First-principles data

Rb2TcBr2Cl4 (space group I4/mmm) | r²SCAN+rVV10 | Bader volume averaged over Rb sites 27.1 Å3 | Bader volume averaged over Tc sites 12.7 Å3 | Bader volume averaged over Br sites 34.2 Å3 | Bader volume averaged over Cl sites 29.8 Å3